DFT results

crystal  symmetry  functional  ε(0)
Ca₂Zr₇O₁₆  P1  DFT-r2SCAN  20.4